DFT results

Task: estimate the DFT-PBEsol result for BaSrMgLaTe4 [P2/m].
Answer: unit cell volume 268.8 Å³ and number of atoms in the cell 8

Task: estimate the DFT-r2SCAN result for Ca3Hg2As4 [#12].
Answer: unit cell volume (18 atoms) 432.9 Å³

Task: estimate the SevenNet-l3i5 (machine-learned potential) result for IrAg2Cu3 [P2/m].
Answer: unit cell volume (Z = 1) 86.52 Å³

Q: What does CHGNet 0.3.0 (machine-learned potential) give for SiIn [#225]?
A: The cell volume is 172.6 Å³ and the number of atoms in the cell is 8.

Q: What does PBE+D4 give for In3AlGa2As6 [#157]?
A: The volume of the conventional unit cell (Z = 1) is 309.0 Å³ and the volume per atom is 25.75 Å³.

Q: What does DFT-PBEsol give for Sc3NbO [#221]?
A: The cell volume (Z = 1) is 83.71 Å³.

Q: What does DFT (LDA) give for VS2 [Pa-3] (remark: doubtful)?
A: The unit-cell volume (Z = 4) is 185.5 Å³.

Q: What does r²SCAN+rVV10 give for KAcS2 [#166]?
A: The cell volume (hexagonal axes) is 368.2 Å³ and the number of atoms in the cell is 12.

Q: What does SevenNet-l3i5 (machine-learned potential) give for RuCuP [F-43m]?
A: The unit cell volume (12 atoms) is 160.9 Å³ and the volume per atom is 13.41 Å³.

Task: estimate the DFT-r2SCAN result for ZrTi2AuO [P4/mmm].
Answer: cell volume 76.30 Å³ and number of atoms in the cell 5

Task: estimate the DFT-PBEsol result for Lu2Co3Ru3B4 [#65].
Answer: unit cell volume (24 atoms) 278.1 Å³

Q: What does DFT (LDA) give for Pb2H3Cl [#164]?
A: The volume of the conventional unit cell is 93.19 Å³ and the number of formula units Z is 1.

Q: What does CHGNet 0.3.0 (machine-learned potential) give for YSeO3F [#11]?
A: The volume of the conventional unit cell (12 atoms) is 201.7 Å³.

Q: What does EAM (force field) give for TiWAl10 [P312]?
A: The unit cell volume is 204.3 Å³, the number of atoms in the cell is 12 and the volume per atom is 17.02 Å³.

Task: estimate the DFT-r2SCAN result for Pm15SbSe8O48 [P1].
Answer: unit cell volume (72 atoms) 936.7 Å³ and volume per atom 13.01 Å³

Q: What does MACE-MPA-0 (machine-learned potential) give for MnFe3Ga4 [#123]?
A: The volume of the conventional unit cell is 102.7 Å³, the number of formula units Z is 1 and the volume per atom is 12.84 Å³.

Task: estimate the DFT-r2SCAN result for BaPt(PO4)2 [C2/m].
Answer: volume of the unit cell 324.7 Å³ and number of atoms in the cell 24

Task: estimate the RPBE result for lead chlorapatite (Pb5(PO4)3Cl).
Answer: unit-cell volume (42 atoms) 709.0 Å³

Task: estimate the PET-OMat-S (machine-learned potential) result for Pt4NiCu4 [#139].
Answer: unit cell volume 244.1 Å³ and number of formula units Z 2

Q: What does DFT-r2SCAN give for Cu2CdSnSeTe3 [#8]?
A: The cell volume (16 atoms) is 460.4 Å³.

Task: estimate the PBEsol+U result for MgCu2SiS3Se [#8].
Answer: unit cell volume 305.6 Å³ and number of atoms in the cell 16

Task: estimate the DFT-r2SCAN result for TaPtSi [#216].
Answer: unit cell volume 213.2 Å³, number of atoms in the cell 12 and volume per atom 17.77 Å³

Q: What does r²SCAN+rVV10 give for NbNi2TeSe2 [#11]?
A: The unit cell volume is 246.2 Å³ and the number of formula units Z is 2.

Task: estimate the r²SCAN+SOC result for Nb2Ru2CN [#74].
Answer: conventional cell volume 290.7 Å³, number of atoms in the cell 24 and volume per atom 12.11 Å³